Simulation summary

Formula, Symmetry, Functional, Remark, Ratio of bulk to shear moduli (K/G), Longitudinal sound velocity [km/s], Sound velocity vT (shear mode) [km/s], Debye velocity [km/s], TD [K], κ_min [W/(m·K)]
monoclinic Zn3Rh4Ta2, C2/m, r²SCAN, "metallic, and in good metals electrons carry most of the heat", 3.20, 4.89, 2.30, 2.58, 316, 0.89